Simulation summary

| formula | space group | method | result |
|---|---|---|---|
| HfCuRbTe3 | Cmcm, no. 63 | r2SCAN+rVV10 | cell volume V 718.1 Å³; number of formula units Z 4 |
| Pb8PtNiRh2 | P422, no. 89 | r2SCAN | cell volume V 269.0 Å³; number of atoms in the cell 12 |
| NiCoFe2B4 | Pm, no. 6 | MACE-MPA-0 (machine-learned potential) | cell volume V (Z = 1) 62.55 Å³ |
| hcp Ti | - | PBE | cell volume V 34.59 Å³; number of atoms in the cell 2; volume per atom 17.30 Å³ |
| B2 HgMn | - | LDA | cell volume V 31.93 Å³; number of atoms in the cell 2; volume per atom 15.96 Å³ |
| AgZnZr | I4mm, no. 107 | r2SCAN+SOC | cell volume V (Z = 2) 107.2 Å³ |
| PdCdSb | F-43m | r2SCAN | cell volume V 262.7 Å³; number of atoms in the cell 12; volume per atom 21.89 Å³ |
| RbHgBr3 | Pnma | r2SCAN+rVV10 | cell volume V 664.2 Å³; number of atoms in the cell 20; volume per atom 33.21 Å³ |
| ScSnGeSbTe5 | P3m1 | rVV10 | cell volume V (Z = 1) 285.7 Å³ |
| L12 FePd3 | Pm-3m, no. 221 | PBE | cell volume V (4 atoms) 58.89 Å³ |
| VScSi2 | Pmn21, no. 31 | PET-MAD-S 1.6 (machine-learned potential) | cell volume V (8 atoms) 121.9 Å³ |
| Al2Ga2Ge4TeSe3 | P2/m, no. 10 | r2SCAN+rVV10 | cell volume V 603.1 Å³; number of formula units Z 2 |